Calculations on YMnH8 (I-4m2) with r²SCAN yield a density of 3.74 g cm⁻³, an energy relative to the most stable decomposition products of 110 meV/atom and a cohesion energy of 2.81 eV/atom.
Calculations on ordered RbMg0.5Hg0.5F3 (P4/mmm) with r²SCAN yield a density of 5.32 g cm⁻³, an energy relative to the most stable decomposition products of 22 meV/atom and a cohesion energy of 3.74 eV/atom.
In experiments on K2ZrO3 (Pnma), the density is 3.3 g/cm³ (single crystal, X-ray density, X-ray diffraction). Calculations on K2ZrO3 (Cmcm) with r²SCAN yield a density of 3.35 g cm⁻³, an energy relative to the most stable decomposition products of 11 meV/atom and a cohesion energy of 5.33 eV/atom.
With r2SCAN+rVV10, we obtain for SrZn2As2 (P-3m1) a density of 5.55 g cm⁻³, an energy relative to the most stable decomposition products of -91 meV/atom and a cohesion energy of 3.10 eV/atom.
Calculations on NiGeF6 (R-3) with r2SCAN+U yield a density of 4.43 g cm⁻³ and an energy relative to the most stable decomposition products of -92 meV/atom.
Calculations on Cs3YF6 (R-3c) with r²SCAN yield a density of 3.97 g cm⁻³, an energy relative to the most stable decomposition products of 12 meV/atom and a cohesion energy of 4.70 eV/atom.
Calculations on Al2TaO4(PO4) (P2221) with r2SCAN+rVV10 yield a density of 3.34 g cm⁻³, an energy relative to the most stable decomposition products of 151 meV/atom and a cohesion energy of 6.44 eV/atom.
Calculations on ordered Cs0.25K0.75H (Pm-3m) with GGA-PBEsol yield a density of 2.123 g cm⁻³, a mean distance to the closest neighbouring atom of 2.919 Å, an a-axis length of 5.837 Å, an average bond length from K to its 6 closest atoms of 2.919 Å and an average bond length from Cs to its 6 closest atoms of 2.919 Å.
Calculations on Cs2BaPbF6 (R3) with r²SCAN yield a density of 5.13 g cm⁻³ and a cohesion energy of 4.29 eV/atom.
Calculations on PrBi6Te (Pm) with r²SCAN yield a density of 9.17 g cm⁻³ and an electronic DOS g(EF) of 0.109 per eV per atom.
Calculations on Rh2CuSb (I4/mmm) with r2SCAN+rVV10 yield a density of 11.24 g cm⁻³, an energy relative to the most stable decomposition products of -33 meV/atom, a cohesion energy of 4.97 eV/atom and an electronic DOS g(EF) of 0.32 per eV per atom.
With r2SCAN+U, we obtain for CrTiO3 (C2) a density of 4.77 g cm⁻³ and an energy relative to the most stable decomposition products of 32 meV/atom.